cubic ZnNd4Te3 [#221] by r2SCAN+rVV10 => volume of the conventional unit cell 247.0 Å³, number of formula units Z 1
K2NaAsBr2Cl4 [I4/mmm] by PBEsol => unit cell volume 575.5 Å³, number of formula units Z 2, volume per atom 28.78 Å³
tetragonal Au2MgY2 [#127] by PBE => unit cell volume (10 atoms) 239.8 Å³
InGa3Al4Sb7As [P1] by r2SCAN => unit cell volume 465.9 Å³, number of formula units Z 1, volume per atom 29.12 Å³
Co3CuNi4 [P4/mmm] by SevenNet-0 (machine-learned potential) => unit-cell volume (Z = 1) 89.34 Å³
tetragonal SnInAu2La [#129] by r2SCAN => conventional cell volume 241.6 Å³, number of formula units Z 2
rhombohedral Sn2Zn2C3 [#160] by optB88-vdW => volume of the conventional unit cell (hexagonal axes) 319.6 Å³, number of formula units Z 3
tetragonal Zn5S4Te [#82] by HSE06 => unit cell volume 430.9 Å³, number of formula units Z 2
rhombohedral W3V4 [#166] by MACE-MPA-0 (machine-learned potential) => cell volume (hexagonal axes, Z = 3) 307.0 Å³
hexagonal AuSrAs [#194] by N12 => cell volume V (Z = 2) 144.6 Å³
rhombohedral AlLiS2 [#166] by PBEsol => unit-cell volume (hexagonal axes, 12 atoms) 188.5 Å³, volume per atom 15.71 Å³
rhombohedral InHgPS [#160] by PET-OMat-S (machine-learned potential) => unit cell volume (hexagonal axes, Z = 3) 320.2 Å³
cubic MoZnHgO4 [#216] by r2SCAN => conventional cell volume 615.4 Å³, number of atoms in the cell 28
tetragonal Mg2K3F7 [#139] by r2SCAN0 => cell volume 326.4 Å³, number of formula units Z 2
Ni2GaAl [Fm-3m] by LDA => cell volume V 183.4 Å³, number of formula units Z 4
monoclinic TaCs2Br2I4 [#12] by PBEsol => volume of the unit cell (Z = 2) 696.1 Å³, volume per atom 38.67 Å³
monoclinic InIrCa2O6 [#12] by MACE-MPA-0 (machine-learned potential) => unit cell volume (Z = 2) 256.5 Å³
cubic AlN [#216] by SevenNet-0 (machine-learned potential) => cell volume V (Z = 4) 85.19 Å³, volume per atom 10.65 Å³
MgAg5 [F-43m] by r2SCAN => cell volume V (Z = 4) 452.5 Å³
cubic AlRhCo [#216] by PET-OMat-S (machine-learned potential) => volume of the unit cell (12 atoms) 189.0 Å³
hexagonal Cu2Li2SeTe [#187] by r2SCAN => cell volume V 111.4 Å³, number of atoms in the cell 6, volume per atom 18.56 Å³
orthorhombic Ni14CoPt [#38] by EAM (force field) => conventional cell volume (32 atoms) 353.7 Å³, volume per atom 11.05 Å³
spinel Cr2ZnO4 by r2SCAN => cell volume V 575.1 Å³, number of atoms in the cell 56
TiO2 [Pna21] by PET-MAD-S 1.6 (machine-learned potential) => volume of the unit cell (12 atoms) 276.5 Å³, volume per atom 23.04 Å³